DFT results

| crystal | symmetry | system | theory | remark | result |
|---|---|---|---|---|---|
| B14As3P11 | P3m1 | interstitial H | r2SCAN+rVV10, against HSE06's band edges | - | defect's donor level, below the conduction-band bottom 1.05 eV; defect's acceptor level, above the valence-band top 0.28 eV; defect's deepest level, from the nearer band edge 0.28 eV; formation energy of interstitial H⁺ at the valence-band top 3.00 eV |
| pyrochlore scandium disilicate | Fd-3m, cubic | point defect Li_{i} | r2SCAN, against HSE06's band edges | - | defect's donor level, below the conduction-band bottom 0.90 eV; defect's deepest level, from the nearer band edge 0.90 eV |
| rhombohedral Al1 Ge1 La1 O6 Sr1 | R3, rhombohedral | point defect Ru_{i} | r2SCAN, against HSE06's band edges | - | defect's donor level, below the conduction-band bottom 2.31 eV; defect's deepest level, from the nearer band edge 2.31 eV |
| trigonal As4 Ge1 Se7 | P-3m1, trigonal | point defect Sb_{Ge} | a hydrogen-like model (on r2SCAN+rVV10's band mass) | a hydrogen-like estimate | defect's donor level, below the conduction-band bottom 0.00 eV; defect's deepest level, from the nearer band edge 0.00 eV |
| CdBe4Te5 | I-4 | interstitial H | r2SCAN, against HSE06's band edges | - | defect's donor level, below the conduction-band bottom 1.95 eV; defect's acceptor level, above the valence-band top 0.92 eV; defect's deepest level, from the nearer band edge 0.92 eV; formation energy of interstitial H⁺ at the valence-band top 1.24 eV |
| Ir3Si5 | P21/c | interstitial H | r2SCAN, against HSE06's band edges | - | defect's donor level, below the conduction-band bottom 0.64 eV; defect's deepest level, from the nearer band edge 0.64 eV; defect's acceptor level, above the valence-band top 0.86 eV; formation energy of interstitial H⁺ at the valence-band top 0.79 eV |
| tetragonal Ag1 Al1 Cu1 Ga1 Te4 | I-4, tetragonal | point defect H_{i} | r2SCAN, against HSE06's band edges | - | defect's donor level, below the conduction-band bottom 0.74 eV; defect's acceptor level, above the valence-band top 0.73 eV; defect's deepest level, from the nearer band edge 0.73 eV; formation energy of interstitial H⁺ at the valence-band top 1.23 eV |
| 2H-silicon carbide | - | point defect Ga_{i} | a hydrogen-like model (on r2SCAN's band mass) | a hydrogen-like estimate | defect's donor level, below the conduction-band bottom 0.05 eV |
| LiNbO3-type zinc metatitanate | - | point defect Y_{Ti} | r2SCAN, against HSE06's band edges | - | defect's donor level, below the conduction-band bottom 4.30 eV; defect's acceptor level, above the valence-band top 0.47 eV; defect's deepest level, from the nearer band edge 0.47 eV |
| Ruddlesden-Popper strontium orthotitanate | - | point defect La_{Sr} | a hydrogen-like model (on r2SCAN+rVV10's band mass) | a hydrogen-like estimate | defect's donor level, below the conduction-band bottom 0.00 eV; defect's deepest level, from the nearer band edge 0.00 eV |
| trigonal Ga1 Ge1 O3 | P-31m, trigonal | point defect Sb_{Ge} | r2SCAN, against HSE06's band edges | - | defect's donor level, below the conduction-band bottom 0.95 eV; defect's deepest level, from the nearer band edge 0.95 eV; peak of the defect's emission 1.64 eV; defect's classical barrier to capture 0.50 eV |
| cubic ordered Mg0.75Cd0.25Se | P-43m, cubic | point defect P_{Se} | r2SCAN+rVV10, against HSE06's band edges | - | defect's donor level, below the conduction-band bottom 2.49 eV; defect's acceptor level, above the valence-band top 1.16 eV; defect's deepest level, from the nearer band edge 1.16 eV |
| Ruddlesden-Popper SrLa2Al2O7 | - | point defect Cl_{i} | r2SCAN, against HSE06's band edges | - | defect's donor level, below the conduction-band bottom 3.43 eV; defect's deepest level, from the nearer band edge 1.62 eV; defect's acceptor level, above the valence-band top 1.62 eV |
| Be2SnSiAs4 | I-4 | Sb on Sn's site | r2SCAN, against HSE06's band edges | - | defect's donor level, below the conduction-band bottom 0.17 eV; defect's deepest level, from the nearer band edge 0.17 eV |
| CdI2-type silicon disulfide | P-3m1, trigonal | point defect Sb_{Si} | r2SCAN+rVV10, against HSE06's band edges | - | defect's donor level, below the conduction-band bottom 0.90 eV; defect's deepest level, from the nearer band edge 0.90 eV |
| cubic Ge1 Sc2 Se4 | Fd-3m, cubic | point defect Sb_{Se} | r2SCAN+rVV10, against HSE06's band edges | - | defect's donor level, below the conduction-band bottom 1.03 eV; defect's acceptor level, above the valence-band top 0.22 eV; defect's deepest level, from the nearer band edge 0.22 eV |